First-principles data

Compound; Symmetry; Theory; Remark; Result
NbZr₂Ca₃N₆; C2/m, monoclinic; DFT-r2SCAN; -; "mean Bader basin volume (Ca) 11.5 Å³; mean Bader basin volume (Zr) 11.0 Å³; mean Bader basin volume (Nb) 10.7 Å³; mean Bader basin volume (N) 14.5 Å³"
lithium yttrium tungstate; P2/c, monoclinic; DFT-r2SCAN; -; bulk modulus 92 GPa
Nb₃Ta₁₀; P-1, triclinic; PET-MAD-S 1.6 (machine-learned potential); without LO-TO splitting; highest zone-center phonon frequency 168 cm⁻¹
Al₂Pd₉V; P4/mmm, tetragonal; DFT-r2SCAN; -; "states at the Fermi level per eV per atom of its element (V 3d) 1.13; states at the Fermi level per eV per atom of its element (Pd 4d) 0.54; states at the Fermi level per eV per atom of its element (Al 3p) 0.099"